Calculated properties

## A-La$_2$O$_3$, Si-vacancy pair (SiLa–VLa)
PBE0 results
remark: the host may rearrange around Si_La–v_La(+1); the host may rearrange around Si_La–v_La(0); Si_La–v_La can rearrange into a lower defect
metastable ε(0/+) − E$_v$: 1.75 eV